DFT results

At the r²SCAN+rVV10 level, a WTeSe/platinum disulfide van der Waals heterostructure shows a binding energy of 16.12 meV/Å², a spacing of 3.412 Å and an interface dipole of -0.06 eV. At the r²SCAN+rVV10 level, a MoSi<sub>2</sub>N<sub>4</sub>/germanium selenide van der Waals heterostructure shows a binding energy of 18.92 meV/Å², a spacing of 3.322 Å and an interface dipole of -0.20 eV. At the r²SCAN+rVV10 level, a tin disulfide/bismuth telluroiodide van der Waals heterostructure shows a binding energy of 11.15 meV/Å² and a spacing of 3.539 Å. According to r²SCAN+rVV10, a cadmium bromide/bismuth tellurochloride van der Waals heterostructure has a binding energy of 8.79 meV/Å², a spacing of 3.37 Å and an interface dipole of -0.0109 eV. At the r²SCAN+rVV10 level, a PtTeS/SnSb<sub>2</sub>Te<sub>4</sub> van der Waals heterostructure (remark: unreliable, as it has next to no gap) shows a binding energy of 17.0 meV/Å², a spacing of 3.27 Å and an interface dipole of 0.699 eV. According to r²SCAN+rVV10, a WSTe/tungsten disulfide van der Waals heterostructure has a binding energy of 18.47 meV/Å², a spacing of 3.677 Å and an interface dipole of -0.109 eV. According to r²SCAN+rVV10, a tin diselenide/hafnium disulfide van der Waals heterostructure has a binding energy of 13.2 meV/Å², a spacing of 3.42 Å and an interface dipole of -0.0466 eV. According to r²SCAN+rVV10, a calcium hydroxide/germanium selenide van der Waals heterostructure has a binding energy of 15.0 meV/Å², a spacing of 2.31 Å and an interface dipole of -0.285 eV.